Computed values

When Ba2ZnIn4Al3 in P-4m2 is calculated with r²SCAN, the 5p orbital population per Ba atom (occupied states) is 5.9, the barycentre of the filled part of the Ba 5p band referenced to the Fermi energy is -13.80 eV, the 3d orbital population per Zn atom (occupied states) is 10, the barycentre of the filled part of the Zn 3d band referenced to the Fermi energy is -7.35 eV, the 5s orbital population per In atom (occupied states) is 1.2 and the barycentre of the filled part of the In 5s band referenced to the Fermi energy is -5.79 eV.

When Ca3Mn(SO4)2(OH)6·3H2O in P63/mmc is calculated with r²SCAN+U, the phonon free energy Fph(50 K) is 161 meV/atom, the phonon free energy Fph(100 K) is 160 meV/atom, the phonon free energy Fph(200 K) is 153 meV/atom, the phonon free energy Fph(298 K) is 142 meV/atom, the phonon free energy Fph(600 K) is 78 meV/atom and the phonon free energy Fph(1000 K) is -51 meV/atom.

When AlF6In3 in Fmmm is calculated with r²SCAN + SOC (remark: The undoped crystal's own electrons and holes change the coefficient by 10 μV/K or more up to 10¹⁸ per cm³ at 900 K, and the second set's often at heavier doping and lower temperature too. Those values hang on the gap, and on giving electrons and holes the same relaxation time. r2SCAN usually makes a gap too narrow. HSE06 gives these bands a gap of 1.75 eV), the undoped Seebeck coefficient at 900 K in the density-of-states scattering model is -188 μV K⁻¹.

We ran r²SCAN on CaGe2LaRh in C2/m and found that its real part of the dielectric function at 633 nm is 3.5 and its optical dielectric constant (imaginary part, 633 nm) is 14.

We ran r²SCAN+rVV10 on cubic AcH2(111)/SiO2(110) (I-42d) and found that its closest atomic contact across the interface is 1.51 Å.

We ran DD-RSH-CAM on interstitial H in Zn3(AsO4)2 in P21/c (remark: further charges may be stable) and found that its ε(-1/+1) − Ev is 5.79 eV and its Ec − ε(-1/+1) is 0.94 eV.

When orthorhombic PtSi(100)/tetragonal TlInTe2(110) is calculated with r²SCAN+rVV10 (remark: this method failed a lab check: work of separation), the ideal work of separation (W_sep) is 0.75 J/m2.

When Zr2VCo3 in P63/mmc is calculated with r²SCAN, the calculated band gap is 0.0 eV.